Zr2Mo intermetallic (P-3m1) | SevenNet-l3i5 (machine-learned potential) | volume of the conventional unit cell (Z = 2): 122.4 Å³ | volume per atom: 20.40 Å³
tantalum rhodium phosphide TaRhP (Pnma) | r2SCAN | cell volume V: 168.7 Å³ | number of atoms in the cell: 12 | volume per atom: 14.06 Å³
Ti5Sn3 intermetallic (P6_3/mcm) | r2SCAN | unit-cell volume (16 atoms): 303.7 Å³
Na3ErV2O8 (P21/c) | r2SCAN | unit cell volume (Z = 2): 377.4 Å³
TiNbWAl intermetallic (I4/mmm) | HSE06 | conventional cell volume: 262.2 Å³ | number of formula units Z: 4
Ti3MoGa2 intermetallic (P-3m1) | r2SCAN | unit cell volume: 93.24 Å³ | number of atoms in the cell: 6 | volume per atom: 15.54 Å³
TaRu3AlZn (I4/mmm) | LDA | conventional cell volume: 330.5 Å³ | number of formula units Z: 4
SiGe3 (P3m1) | SevenNet-l3i5 (machine-learned potential) | unit cell volume: 91.47 Å³ | number of formula units Z: 1
calcium scandium zirconium arsenide Ca3Sc2ZrAs6 (C2/m) | r2SCAN | conventional cell volume: 558.7 Å³ | number of atoms in the cell: 24
Ti2AgSi2N5 (P-3m1) | r2SCAN+rVV10 | cell volume V (Z = 1): 113.2 Å³
hieratite (potassium hexafluorosilicate) | LDA | volume of the unit cell: 471.0 Å³ | number of formula units Z: 4
indium manganese oxide InMnO3 (P6_3/mmc) | PET-OMat-S (machine-learned potential) (remark: not the ground state) | unit cell volume: 121.8 Å³ | number of atoms in the cell: 10
cesium potassium platinum telluride CsKPtTe2 (Imm2) | r2SCAN | unit-cell volume (Z = 2): 362.5 Å³
NaNbO3 (R3c) | SevenNet-0 (machine-learned potential) | unit cell volume (hexagonal axes): 377.3 Å³ | number of formula units Z: 6
Ta2Ir2In intermetallic (P4/mbm) | r2SCAN | cell volume V: 174.6 Å³ | number of atoms in the cell: 10
vanadium palladium silicide V2PdSi2 (P4/mbm) | SevenNet-l3i5 (machine-learned potential) | cell volume: 136.1 Å³ | number of atoms in the cell: 10 | volume per atom: 13.61 Å³
ordered SnS0.4Se0.4Te0.2 (Imm2) | LDA | unit cell volume (20 atoms): 514.1 Å³
V6BC3 (C2/m) | r2SCAN | unit-cell volume (Z = 2): 198.1 Å³
potassium vanadium oxide K3V3O8 (P-3m1) | r2SCAN | volume of the unit cell (Z = 1): 202.2 Å³ | volume per atom: 14.44 Å³
Cr2Te2BrCl (Pmm2) | r2SCAN+rVV10 | conventional cell volume: 152.6 Å³ | number of formula units Z: 1
hafnium vanadium oxide HfV2O6 (P-3m1) | MACE-MPA-0 (machine-learned potential) | conventional cell volume (Z = 1): 88.66 Å³
ZrV intermetallic (P4/nmm) | PBEsol | unit-cell volume: 70.01 Å³ | number of formula units Z: 2
Sc4Sb3Te (Cmmm) | PBEsol | unit-cell volume: 391.9 Å³ | number of formula units Z: 2 | volume per atom: 24.50 Å³
BiSb2AsO6 (P-1) | r2SCAN | volume of the conventional unit cell: 360.4 Å³ | number of formula units Z: 2 | volume per atom: 18.02 Å³